Computed values

At the strained cells' levels (r2SCAN, without spin-orbit coupling) level, CdTe2 (#205) (temperature: 600, bands: hse06, carriers: electrons, doping: 19) shows a conduction-band deformation potential of 1.8 eV. According to strained cells' levels (r2SCAN, without spin-orbit coupling), Au3NbTe4 (#215) (temperature: 900, bands: hse06, carriers: electrons, doping: 19) has a conduction-band deformation potential of 0.9 eV. At the strained cells' levels (r2SCAN, without spin-orbit coupling) level, WMoTeSe3 (Pmn21) (temperature: 600, bands: hse06, carriers: electrons, doping: 19) shows a conduction-band deformation potential of 1.2 eV. At the strained cells' levels (r2SCAN, without spin-orbit coupling) level, ordered RbIn0.5Al0.5Sn2 (#4) (temperature: 900, bands: hse06, carriers: electrons, doping: 19) shows a conduction-band deformation potential of 2.3 eV. At the strained cells' levels (r2SCAN, without spin-orbit coupling) level, ordered Mg0.5Hg0.5As4 (#4) (temperature: 600, bands: hse06, carriers: electrons, doping: 19) shows a conduction-band deformation potential of 1.1 eV.